Computed values

Q: What does DFT-r2SCAN give for W3Ru [Pm-3n, #223]?
A: The volume of the conventional unit cell is 124.1 Å³, the number of atoms in the cell is 8 and the volume per atom is 15.51 Å³.

Task: estimate the DFT-r2SCAN result for Li3TaS4 [P42/nmc, #137].
Answer: volume of the conventional unit cell 348.8 Å³ and number of formula units Z 2

Q: What does PBE+D3(BJ) give for 2H-WSSe?
A: The volume of the conventional unit cell (Z = 2) is 111.1 Å³.

Task: estimate the DFT-PBEsol result for FeCo3 [P2/m, #10].
Answer: volume of the conventional unit cell 84.75 Å³ and number of atoms in the cell 8

Task: estimate the PET-OMat-S (machine-learned potential) result for WFe2Ni [P4/mmm, #123].
Answer: volume of the conventional unit cell 46.99 Å³, number of formula units Z 1 and volume per atom 11.75 Å³

Q: What does rev-vdW-DF2 give for rhombohedral GeSe [R3m]?
A: The volume of the conventional unit cell (hexagonal axes) is 138.6 Å³, the number of formula units Z is 3 and the volume per atom is 23.10 Å³.

Task: estimate the DFT (LDA) result for AlInGa2S6 [R3, #146].
Answer: volume of the conventional unit cell (hexagonal axes, 30 atoms) 549.7 Å³

Q: What does DFT-PBE give for hcp Rh [P63/mmc]?
A: The volume of the conventional unit cell (2 atoms) is 28.21 Å³.